DFT results

r²SCAN predicts that Ni2AuGe4 (R-3m) has an electron-phonon coupling parameter λep of 0.40, a percentage of the electron-phonon coupling constant λ from the three lowest branches of 28 %, a Tc of 0.20 K, a Tc (anisotropic) of 0.53 K, a superconducting transition temperature from the McMillan formula of 0.24 K and a critical temperature Tc estimated with the Allen–Dynes equation of 0.25 K.
r²SCAN gives SrMg2Zr3N6 (C2/m) a heat of formation of -1.55 eV/atom.